Computed values

- Mo0.5W0.5S2 on MoSe2: r2SCAN+rVV10 binding energy E_b 17.5 meV Å⁻², vdW gap width 3.50 Å, interface dipole -0.0185 eV
- CH₅N₅O (Fdd2): r2SCAN+rVV10 E_above_hull 155 meV per atom, atomization energy per atom 4.13 eV atom⁻¹, D_calc 1.65 g/cm^3
- Ca₄Sm₆Pt₆H (calcium samarium platinum hydride) (P-31m), without spin polarization: r²SCAN D_calc 9.44 g/cm^3, total DOS at the Fermi energy 0.473 per eV per atom
- Ca₃Mn(SO₄)₂(OH)₆·3H₂O (P6₃/mmc): r2SCAN+U formation energy -1.80 eV atom⁻¹
- amorphous Ge32Se39Te29: r2SCAN+rVV10 (remark: a learned potential made the glass; this method failed its lab check; its conductivities tend to be low) Allen-Feldman thermal conductivity at 600 K 0.138 W/(m K)
- Cd2ScBiO6 (R3): LDA theoretical direct band gap 1.201 eV
- ZrS₂ (zirconium sulfide) (C2/m): r²SCAN E_above_hull 55 meV per atom, atomization energy per atom 5.60 eV atom⁻¹, D_calc 3.70 g/cm^3; vs experiment: ZrS2 (P-3m1): cohesive energy = 5.98 eV per atom (heats of formation); ZrS2 (hexagonal, P-3m1): density = 3.82 g/cm³ (theoretical density)
- L10 VIr (P4/mmm), +1% biaxial strain in the (100) plane, other dimensions held: revTPSS theoretical E_gap 0.00 eV